Simulation summary

r2SCAN with HSE06 band edges gives a vacant O site in VBiCa2O6 in Cmc21, orthorhombic (site 8b at 0.15 0.5 0.75, in the growth that favours it most) (remark: further charges may be stable) a defect formation energy at the valence band maximum (q = +2) of -2.53 eV, a defect formation energy at the valence band maximum (q = +1) of -0.20 eV and a defect formation energy at the valence band maximum (q = 0) of 2.03 eV. r2SCAN with HSE06 band edges gives a vacant Au site in NaAuI4O12 in P1, triclinic (in equilibrium with the phases into which the crystal would decompose) (remark: further charges may be stable) a defect formation energy at the valence band maximum (q = +3) of -1.44 eV, a defect formation energy at the valence band maximum (q = +2) of -0.54 eV, a defect formation energy at the valence band maximum (q = +1) of -0.04 eV, a defect formation energy at the valence band maximum (q = 0) of 2.48 eV, a defect formation energy at the valence band maximum (q = -1) of 4.43 eV and a defect formation energy at the valence band maximum (q = -2) of 7.07 eV. r2SCAN+rVV10 with HSE06 band edges gives a substitutional Pr impurity at the Cd site in CdCu2GeTeSe3 in Cm, monoclinic (in the growth that favours it most) a defect formation energy at the valence band maximum (q = +1) of 1.07 eV, a defect formation energy at the valence band maximum (q = 0) of 1.86 eV and a defect formation energy at the valence band maximum (q = -1) of 3.22 eV. r2SCAN with HSE06 band edges gives a substitutional Zr impurity at the Y site in YSi3N5 in P212121, orthorhombic (in the growth that favours it most) a defect formation energy at the valence band maximum (q = +1) of -1.02 eV, a defect formation energy at the valence band maximum (q = 0) of 2.35 eV, a defect formation energy at the valence band maximum (q = -1) of 6.54 eV, a defect formation energy at the valence band maximum (q = -2) of 11.01 eV and a defect formation energy at the valence band maximum (q = -3) of 15.77 eV. r2SCAN with HSE06 band edges predicts that a vacant Ag site in BeAg2GeSe4 in I-4, tetragonal (site 2a at 0 0 0, in the growth that favours it most) has a defect formation energy at the valence band maximum (q = 0) of 0.84 eV and a defect formation energy at the valence band maximum (q = -1) of 0.90 eV. r2SCAN+rVV10 with HSE06 band edges gives a substitutional Mg impurity at the In site in AlIn7As8 in F-43m, cubic (site 24g at 0.0 0.25 0.25, in the growth that favours it most) a defect formation energy at the valence band maximum (q = 0) of 0.83 eV and a defect formation energy at the valence band maximum (q = -1) of 0.87 eV. r2SCAN+rVV10 with HSE06 band edges predicts that a substitutional Co impurity at the Hg site in cinnabar-type mercury(II) selenide (in the growth that favours it most) (remark: further charges may be stable) has a defect formation energy at the valence band maximum (q = +3) of 1.07 eV, a defect formation energy at the valence band maximum (q = +2) of 0.58 eV, a defect formation energy at the valence band maximum (q = +1) of 0.40 eV, a defect formation energy at the valence band maximum (q = 0) of 0.55 eV and a defect formation energy at the valence band maximum (q = -1) of 1.93 eV. r2SCAN with HSE06 band edges predicts that a substitutional Ba impurity at the Cs site in Mg3Cs4H10 in Cmce, orthorhombic (site 8f at 0 0.05 0.36, in equilibrium with the phases into which the crystal would decompose) (remark: further charges may be stable) has a defect formation energy at the valence band maximum (q = +1) of -2.56 eV. r2SCAN+rVV10 with HSE06 band edges predicts that a substitutional Al impurity at the Sn site in Sn2HgMgP4 in I-4, tetragonal (site 2b at 0 0 0.5, in the growth that favours it most) has a defect formation energy at the valence band maximum (q = +1) of 1.78 eV, a defect formation energy at the valence band maximum (q = 0) of 1.20 eV and a defect formation energy at the valence band maximum (q = -1) of 1.23 eV. r2SCAN with HSE06 band edges predicts that a substitutional Mg impurity at the Li site in SrLi2GeS4 in I-42m, tetragonal (in the growth that favours it most) (remark: further charges may be stable) has a defect formation energy at the valence band maximum (q = +1) of -1.24 eV and a defect formation energy at the valence band maximum (q = -1) of 5.00 eV. r2SCAN with HSE06 band edges predicts that a substitutional Mg impurity at the Zr site in monoclinic zirconium(IV) oxide (in the growth that favours it most) (remark: further charges may be stable) has a defect formation energy at the valence band maximum (q = 0) of 3.20 eV and a defect formation energy at the valence band maximum (q = -2) of 5.71 eV. r2SCAN+rVV10 with HSE06 band edges predicts that a substitutional Re impurity at the Mo site in 3R-molybdenum sulfoselenide (in the growth that favours it most) has a defect formation energy at the valence band maximum (q = +1) of 0.01 eV and a defect formation energy at the valence band maximum (q = 0) of 1.20 eV.